Computed values

According to r2SCAN, SrAu₇In₂Si₂ [C2/m] has a (ρλ)_max (worst transport axis) of 26.4 ×10⁻¹⁶ Ω m². At the r2SCAN level, Ba₆Pt₃Sb [P2₁/m] shows a (ρλ)_max (worst transport axis) of 105 ×10⁻¹⁶ Ω m². According to r2SCAN, Y₃Mg₃Pt₂Cu [P6̄2m] has a (ρλ)_max (worst transport axis) of 25.0 ×10⁻¹⁶ Ω m². According to r2SCAN, La₂CoNiSi₄ [Amm2] has a (ρλ)_max (worst transport axis) of 47.4 ×10⁻¹⁶ Ω m².